DFT-r2SCAN gives CsRb<sub>3</sub>H<sub>4</sub>Se<sub>4</sub> in P1 (ε = -3% along [100], all other strain components zero) a mean distance to the nearest neighbour of 2.020 Å, a shortest distance from Rb to its first shell of neighbours of 3.075 Å and a longest distance from Rb to its first shell of neighbours of 3.847 Å.

DFT-r2SCAN predicts that Nb<sub>6</sub>MnMg in Pm-3 (ε = -2.4% along [111], all other strain components zero) has a mean distance to the nearest neighbour of 2.554 Å, a shortest distance from Mn to its first shell of neighbours of 2.805 Å and a longest distance from Mn to its first shell of neighbours of 2.872 Å.

DFT-r2SCAN predicts that the (010) surface of Ag3SeF2 in Immm (5.2 Å film) has a mean distance to the nearest neighbour of 2.436 Å, a distance between the film's outermost nuclei of 3.655 Å and a shortest distance between two atoms of 2.367 Å.

DFT-r2SCAN predicts that the (11-20) face of TiZnGa in P6<sub>3</sub>/mmc (6.3 Å thick) has a mean distance to the nearest neighbour of 2.597 Å, a distance between the film's outermost nuclei of 4.558 Å and a shortest distance between two atoms of 2.489 Å.

DFT-r2SCAN gives Al<sub>3</sub>P<sub>2</sub>As in P3m1 (ε = +1.5% along [1-100], all other strain components zero) a mean distance to the nearest neighbour of 2.389 Å, a shortest distance from Al to its first shell of neighbours of 2.375 Å and a longest distance from Al to its first shell of neighbours of 2.460 Å.

DFT-r2SCAN predicts that Ti<sub>2</sub>NbTa<sub>3</sub>N<sub>6</sub> in R3 (using the Ti<sub>2</sub>NbMo<sub>3</sub>N<sub>6</sub> cell parameters) has a mean distance to the nearest neighbour of 2.147 Å and a mean distance from the Ta site to its 6 nearest neighbours of 2.170 Å.

r²SCAN+rVV10 gives a free-standing 2D crystal of Ge<sub>2</sub>SbS<sub>3</sub> in P2<sub>1</sub>/m (2-layer slab) a mean distance to the nearest neighbour of 2.397 Å, a height between the outermost atoms of 10.76 Å and a mean spacing of the layers of 6.040 Å.

DFT-PBEsol gives MgMn<sub>3</sub>SSe<sub>3</sub> in P3m1 (using the MgZn<sub>3</sub>SSe<sub>3</sub> cell parameters) a mean distance to the nearest neighbour of 2.420 Å and a mean distance from the Mn site to its 4 nearest neighbours of 2.431 Å.

DFT-PBEsol predicts that MnHg<sub>3</sub>Se<sub>4</sub> in P-43m ((111) biaxial strain, ε<sub>∥</sub> = +1%, ε<sub>⊥</sub> = 0) has a mean distance to the nearest neighbour of 2.572 Å, a shortest distance from Mn to its first shell of neighbours of 2.507 Å and a longest distance from Mn to its first shell of neighbours of 2.512 Å.

DFT-r2SCAN predicts that Ba4Mg3Zn in P4/mmm (+2.4% biaxial strain in the (001) plane, other dimensions held) has a mean distance to the nearest neighbour of 3.751 Å, a shortest distance from Zn to its first shell of neighbours of 3.649 Å and a longest distance from Zn to its first shell of neighbours of 3.649 Å.

DFT-PBEsol predicts that a (001)-oriented film of ordered Mg<sub>0.2</sub>Cd<sub>0.8</sub>O (approximately 9 Å thick, with Zn on the outermost Cd sites) has a mean distance to the nearest neighbour of 2.100 Å, a height between the outermost atoms of 6.718 Å and a distance from a replaced site to the nearest atom of the rest of the film of 2.006 Å.

DFT-r2SCAN predicts that the (101) face of Hf<sub>4</sub>SiP in P4/mcc (6.0 Å thick) has a mean distance to the nearest neighbour of 2.643 Å, a distance between the film's outermost nuclei of 4.590 Å and a shortest distance between two atoms of 2.561 Å.